Computed values

## Ir(100)–1L-InSe interface
r2SCAN+rVV10 results
ideal work of separation (unrelaxed): 2.025 J/m²
interlayer distance: 2.292 Å
work function Φ of the contact: 5.748 eV
vacuum-level shift ΔE_vac upon sheet adsorption: -1.005 eV

## monolayer PdSe2 on V(110)
r2SCAN+rVV10 results
remark: the sheet didn't stay whole
ideal work of separation (unrelaxed): 5.349 J/m²
interlayer distance: 2.026 Å
work function Φ of the contact: 5.008 eV
vacuum-level shift ΔE_vac upon sheet adsorption: 0.168 eV

## monolayer SnSe on NiSi2(110)
r2SCAN+rVV10 results
ideal work of separation (unrelaxed): 0.722 J/m²
interlayer distance: 2.762 Å
work function Φ of the contact: 4.962 eV
vacuum-level shift ΔE_vac upon sheet adsorption: -0.606 eV

## NiAl(110)–1L-PbI2 interface
r2SCAN+rVV10 results
ideal work of separation (unrelaxed): 0.237 J/m²
interlayer distance: 3.70 Å
work function Φ of the contact: 4.88 eV
vacuum-level shift ΔE_vac upon sheet adsorption: -0.289 eV

## In(001)–1L-MoSe2 interface
r2SCAN+rVV10 results
ideal work of separation (unrelaxed): 0.413 J/m²
interlayer distance: 3.24 Å
work function Φ of the contact: 4.06 eV
vacuum-level shift ΔE_vac upon sheet adsorption: 0.302 eV

## monolayer α-In2Se3 (tetrahedral In down) on Al(111)
r2SCAN+rVV10 results
ideal work of separation (unrelaxed): 0.329 J/m²
interlayer distance: 3.33 Å
work function Φ of the contact: 4.147 eV
vacuum-level shift ΔE_vac upon sheet adsorption: 1.392 eV

## monolayer MoSe2 on CoSi2(111)
r2SCAN+rVV10 results
ideal work of separation (unrelaxed): 0.409 J/m²
interlayer distance: 3.036 Å
work function Φ of the contact: 5.269 eV
vacuum-level shift ΔE_vac upon sheet adsorption: -0.274 eV

## VSe2–1L-WS2 interface
r2SCAN+rVV10 results
ideal work of separation (unrelaxed): 0.296 J/m²
interlayer distance: 3.41 Å
work function Φ of the contact: 5.22 eV
vacuum-level shift ΔE_vac upon sheet adsorption: -0.0769 eV

## Rh(110)–1L-arsenene interface
r2SCAN+rVV10 results
remark: the sheet didn't stay whole
ideal work of separation (unrelaxed): 3.695 J/m²
interlayer distance: 1.835 Å
work function Φ of the contact: 4.566 eV

## monolayer MoS2 on WSi2(110)
r2SCAN+rVV10 results
remark: the sheet didn't stay whole
ideal work of separation (unrelaxed): 1.03 J/m²
interlayer distance: 2.53 Å
work function Φ of the contact: 4.26 eV

## Pt(111)–1L-PbI2 interface
r2SCAN+rVV10 results
ideal work of separation (unrelaxed): 0.559 J/m²
interlayer distance: 2.82 Å
work function Φ of the contact: 5.83 eV
vacuum-level shift ΔE_vac upon sheet adsorption: -1.17 eV

## ZrC(100)–1L-SnO interface
r2SCAN+rVV10 results
ideal work of separation (unrelaxed): 0.543 J/m²
interlayer distance: 3.01 Å
work function Φ of the contact: 4.09 eV
vacuum-level shift ΔE_vac upon sheet adsorption: -0.00816 eV

## W(100)–1L-GaTe interface
r2SCAN+rVV10 results
remark: the sheet didn't stay whole
ideal work of separation (unrelaxed): 4.131 J/m²
interlayer distance: 2.051 Å
work function Φ of the contact: 4.217 eV
vacuum-level shift ΔE_vac upon sheet adsorption: 0.536 eV

## WSi2(110)–1L-InSe interface
r2SCAN+rVV10 results
remark: the sheet didn't stay whole
ideal work of separation (unrelaxed): 1.11 J/m²
interlayer distance: 2.61 Å
work function Φ of the contact: 4.25 eV

## PdTe2–1L-MoSi2N4 interface
r2SCAN+rVV10 results
ideal work of separation (unrelaxed): 0.275 J/m²
interlayer distance: 3.52 Å
work function Φ of the contact: 4.80 eV
vacuum-level shift ΔE_vac upon sheet adsorption: -0.212 eV

## NiTe2–1L-antimonene interface
r2SCAN+rVV10 results
ideal work of separation (unrelaxed): 0.302 J/m²
interlayer distance: 3.26 Å
work function Φ of the contact: 4.67 eV
vacuum-level shift ΔE_vac upon sheet adsorption: -0.376 eV

## NbS2–1L-PtTe2 interface
r2SCAN+rVV10 results
ideal work of separation (unrelaxed): 0.406 J/m²
interlayer distance: 3.08 Å
work function Φ of the contact: 6.28 eV
vacuum-level shift ΔE_vac upon sheet adsorption: -1.43 eV

## monolayer WSe2 on Al(110)
r2SCAN+rVV10 results
ideal work of separation (unrelaxed): 0.443 J/m²
interlayer distance: 2.87 Å
work function Φ of the contact: 4.06 eV

## CoSi2(110)–1L-ZrSe3 interface
r2SCAN+rVV10 results
remark: the sheet didn't stay whole
ideal work of separation (unrelaxed): 1.34 J/m²
interlayer distance: 2.15 Å
work function Φ of the contact: 5.02 eV
vacuum-level shift ΔE_vac upon sheet adsorption: -0.0578 eV

## VSe2–1L-GaSe interface
r2SCAN+rVV10 results
ideal work of separation (unrelaxed): 0.247 J/m²
interlayer distance: 3.52 Å
work function Φ of the contact: 5.22 eV
vacuum-level shift ΔE_vac upon sheet adsorption: -0.159 eV

## monolayer PtSe2 on Nb2CS2
r2SCAN+rVV10 results
ideal work of separation (unrelaxed): 0.306 J/m²
interlayer distance: 3.26 Å
work function Φ of the contact: 5.75 eV
vacuum-level shift ΔE_vac upon sheet adsorption: -0.285 eV

## Cu(111)–1L-MoTe2 interface
r2SCAN+rVV10 results
ideal work of separation (unrelaxed): 1.06 J/m²
interlayer distance: 2.53 Å
work function Φ of the contact: 4.77 eV
vacuum-level shift ΔE_vac upon sheet adsorption: -0.542 eV